[r2SCAN+rVV10] Cu(CO3)(OH) [P63/m, #176]: volume of the conventional unit cell = 573.7 Å³, number of atoms in the cell = 42
[r2SCAN meta-GGA] Re3N4 [I-43d, #220]: unit-cell volume (Z = 4) = 360.6 Å³
[mBEEF] Zr3PtAl3Ge2 [P-62m]: unit-cell volume (Z = 1) = 155.9 Å³
[r2SCAN meta-GGA] PbHfF6 [Cmme, #67]: volume of the conventional unit cell (Z = 4) = 447.4 Å³, volume per atom = 13.98 Å³
[r2SCAN meta-GGA] FeB-type ZrGe: volume of the unit cell = 150.6 Å³, number of atoms in the cell = 8
[r2SCAN meta-GGA] CsMn3CdAs3 [P2221, #17]: unit cell volume (16 atoms) = 399.8 Å³
[r2SCAN meta-GGA] W3Te [Pm-3n]: volume of the unit cell (8 atoms) = 135.3 Å³
[rev-vdW-DF2] HfSeTe [P-3m1, #164]: unit-cell volume = 165.3 Å³, number of formula units Z = 2
[r2SCAN+rVV10] KMgP [P4/nmm, #129]: cell volume V = 147.5 Å³, number of formula units Z = 2
[HSE06 hybrid DFT] ordered CdS0.6Te0.4 [Imm2, #44]: unit cell volume = 581.2 Å³, number of atoms in the cell = 20, volume per atom = 29.06 Å³
[MACE-MPA-0 (machine-learned potential)] AgInTeSe [I212121, #24]: unit cell volume (16 atoms) = 512.6 Å³, volume per atom = 32.04 Å³
[r2SCAN+rVV10] Rb2SmAcSe4 [P2/m, #10]: unit cell volume = 269.1 Å³, number of atoms in the cell = 8, volume per atom = 33.64 Å³
[r2SCAN meta-GGA] Mo3Rh [Pm-3n]: unit cell volume = 122.1 Å³, number of formula units Z = 2, volume per atom = 15.26 Å³
[r2SCAN meta-GGA] Li2MgHfO4 [I-4m2, #119]: cell volume V = 156.6 Å³, number of atoms in the cell = 16
[DFT (PBEsol)] Cs2SnCl4Br2 [I4/mmm, #139]: unit cell volume = 582.1 Å³, number of formula units Z = 2
[HSE06 hybrid DFT] ScAg2BiS4 [P2/m, #10]: unit cell volume = 168.3 Å³, number of formula units Z = 1
[DFT (PBEsol)] Ca2Zn3S3Te2 [R3m, #160]: volume of the unit cell (hexagonal axes, Z = 3) = 814.9 Å³
[DFT-LDA] Hf3ZrTi5 [P-62m]: volume of the conventional unit cell = 163.9 Å³, number of atoms in the cell = 9
[r2SCAN meta-GGA] ZnSiP2 [Pna21]: unit cell volume = 302.6 Å³, number of atoms in the cell = 16
[DFT (PBE)] FeCoO3 [R-3, #148]: conventional cell volume (hexagonal axes, 30 atoms) = 282.4 Å³
[r2SCANh] LiNbMoO6 [Pbcn]: volume of the conventional unit cell = 408.6 Å³, number of atoms in the cell = 36, volume per atom = 11.35 Å³
[EAM (force field)] Pd4Au3Al [I4/mmm, #139] (remark: doubtful: it relaxed to a cell whose proportions differ from the given one's by over 8%): unit cell volume = 252.8 Å³, number of formula units Z = 2, volume per atom = 15.80 Å³
[HSE06 hybrid DFT] LiCa2Mn2P3 [Cmcm, #63]: cell volume (Z = 4) = 639.7 Å³
[DFT (PBEsol)] Y2Fe2O3S3 [P-4m2, #115]: conventional cell volume (Z = 1) = 148.5 Å³, volume per atom = 14.85 Å³